Calculated properties

EAM (force field) run on orthorhombic Ta3W2Mo3 [Pmmm] finished: volume of the unit cell = 131.7 Å³, number of atoms in the cell = 8
PET-OMat-S (machine-learned potential) run on tetragonal Ti2Rh [I4/mmm] finished: volume of the unit cell = 92.67 Å³, number of formula units Z = 2
PET-OMAD-S (machine-learned potential) run on trigonal VTa4HfC6 [P-3m1] finished: volume of the unit cell (Z = 1) = 129.2 Å³
rev-vdW-DF2 run on rhombohedral GaSb2Se [R3m] finished: volume of the unit cell (hexagonal axes) = 319.0 Å³, number of formula units Z = 3